{"formula": "Sn6Te5Se", "sg": "No. 12", "xc": "r²SCAN+rVV10", "elastic stiffness C44 [GPa]": 50.1, "elastic stiffness C55 [GPa]": 50.1, "elastic stiffness C66 [GPa]": 33.7, "elastic stiffness C15 [GPa]": -23.1, "elastic stiffness C25 [GPa]": 23.2, "elastic stiffness C35 [GPa]": -0.2}